DFT results

HSE06+D3(BJ) predicts that C5H7N11O6 (P-1) has a volume of the unit cell (Z = 2) of 590.2 Å³.